Simulation summary

Within PET-OMat-S (machine-learned potential), Sm2MnIr2 intermetallic in C2/m, no. 12 is found to have a unit cell volume of 421.7 Å³ and a number of formula units Z of 4.

the scandium platinum selenide Sc7Pt2Se2 in Imm2, no. 44 was studied in r2SCAN, where its unit cell volume (22 atoms) equals 455.2 Å³.

LaTaO4 in Cmc21 was studied in PBE, where its unit cell volume (24 atoms) equals 333.5 Å³.

simple cubic Bi in Pm-3m, no. 221 was studied in r2SCAN, where its unit cell volume (1 atom) equals 34.52 Å³.

Ti5Rh in P4/mmm was studied in r2SCAN, where its unit cell volume equals 98.52 Å³ and its number of atoms in the cell equals 6.

Within r2SCAN+rVV10, the rhenium telluride ReTe2 in P-1, no. 2 is found to have a unit cell volume of 313.2 Å³ and a number of atoms in the cell of 12.

Within rev-vdW-DF2, the hafnium zirconium tantalum sulfide HfZrTaS6 in P3m1, no. 156 is found to have a unit cell volume (Z = 1) of 189.5 Å³ and a volume per atom of 21.06 Å³.

SrHSI in P63mc was studied in PBEsol, where its unit cell volume (Z = 2) equals 229.4 Å³.